DFT results

| formula | symmetry | functional | result |
|---|---|---|---|
| SnBa5Te6 | C2/m, #12 | r2SCAN+rVV10 | Bader partial charge averaged over Ba sites 1.40 e; Bader partial charge averaged over Sn sites 0.79 e; Bader partial charge averaged over Te sites -1.30 e |
| C6H8N2OS | P21/c, #14 | r2SCAN+rVV10 | Bader partial charge averaged over C sites 0.45 e; Bader partial charge averaged over H sites 0.13 e; Bader partial charge averaged over O sites -1.23 e; Bader partial charge averaged over N sites -1.29 e; Bader partial charge averaged over S sites 0.01 e |
| Pb2NaIO6 | P21/c, #14 | r2SCAN | Bader partial charge averaged over Na sites 0.89 e; Bader partial charge averaged over Pb sites 1.45 e; Bader partial charge averaged over I sites 3.62 e; Bader partial charge averaged over O sites -1.23 e |
| CsCl-type CdDy | - | r2SCAN | Bader partial charge averaged over Dy sites 1.37 e; Bader partial charge averaged over Cd sites -1.37 e |